Pt2MgAgO6 [Cmmm] | r2SCAN | elastic modulus c11: 317 GPa | elastic modulus c12: 131 GPa | elastic modulus c13: 111 GPa | elastic modulus c22: 290 GPa | elastic modulus c23: 116 GPa | elastic modulus c33: 350 GPa
Mg4IrSn [P-1] | r2SCAN | elastic modulus c45: 0.6 GPa | elastic modulus c46: 3.2 GPa | elastic modulus c56: -2.7 GPa
TiAg2BaS4 [I222] | r2SCAN | elastic modulus c11: 79.6 GPa | elastic modulus c12: 37.2 GPa | elastic modulus c13: 31.4 GPa | elastic modulus c22: 51.5 GPa | elastic modulus c23: 25.3 GPa | elastic modulus c33: 60.6 GPa
Ir6YGe4 [P-6m2] | r2SCAN | elastic modulus c11: 364 GPa | elastic modulus c12: 176 GPa | elastic modulus c13: 172 GPa | elastic modulus c33: 341 GPa | elastic modulus c44: 95.2 GPa
SrPd2GaSn [P4/nmm] | r2SCAN | elastic modulus c11: 123 GPa | elastic modulus c12: 45.2 GPa | elastic modulus c13: 78.7 GPa | elastic modulus c33: 98.4 GPa | elastic modulus c66: 7.9 GPa
MoPd5 [P-62m] | r2SCAN | elastic modulus c11: 310 GPa | elastic modulus c12: 176 GPa | elastic modulus c13: 147 GPa | elastic modulus c33: 371 GPa | elastic modulus c44: 32.1 GPa
gold dichloride [P-1] | r2SCAN+rVV10 | elastic modulus c45: 1.6 GPa | elastic modulus c46: -1.8 GPa | elastic modulus c56: -0.2 GPa
2H-chromium diselenide | r2SCAN+rVV10 | elastic modulus c11: 122 GPa | elastic modulus c12: 36.3 GPa | elastic modulus c13: 11.7 GPa | elastic modulus c33: 40.6 GPa | elastic modulus c44: 10.5 GPa
SnTi3Ca4Si4O20 [P-1] | r2SCAN | elastic modulus c11: 243 GPa | elastic modulus c12: 101 GPa | elastic modulus c13: 88.9 GPa | elastic modulus c22: 240 GPa | elastic modulus c23: 73.3 GPa | elastic modulus c33: 238 GPa
IrCo2Nb [Cmcm] | r2SCAN | elastic modulus c44: 101 GPa | elastic modulus c55: 120 GPa | elastic modulus c66: 117 GPa
In5Zn2Mg4 [P2/m] | r2SCAN | elastic modulus c46: 0.3 GPa
C5H5ON3 [P-1] | r2SCAN+rVV10 | elastic modulus c44: 5.8 GPa | elastic modulus c55: 24.1 GPa | elastic modulus c66: 10.2 GPa | elastic modulus c14: -0.1 GPa | elastic modulus c15: -18.0 GPa | elastic modulus c16: 1.8 GPa
Al2GaRh3 [P4/mmm] | r2SCAN | elastic modulus c11: 338 GPa | elastic modulus c12: 155 GPa | elastic modulus c13: 154 GPa | elastic modulus c33: 340 GPa | elastic modulus c44: 111 GPa | elastic modulus c66: 112 GPa
C9H10Br2N2O3 [P-1] | r2SCAN+rVV10 | elastic modulus c44: 3.6 GPa | elastic modulus c55: 6.0 GPa | elastic modulus c66: 6.4 GPa | elastic modulus c14: 0.7 GPa | elastic modulus c15: -2.4 GPa | elastic modulus c16: 1.1 GPa
Mg3Eu2H10 [C2/m] | r2SCAN | elastic modulus c11: 98.2 GPa | elastic modulus c12: 19.5 GPa | elastic modulus c13: 26.1 GPa | elastic modulus c22: 90.8 GPa | elastic modulus c23: 33.1 GPa | elastic modulus c33: 72.2 GPa
YMn2AlO8B2 [Pc] | r2SCAN+U | elastic modulus c44: 84.4 GPa | elastic modulus c55: 43.1 GPa | elastic modulus c66: 39.3 GPa | elastic modulus c15: -2.2 GPa | elastic modulus c25: -1.8 GPa | elastic modulus c35: -17.9 GPa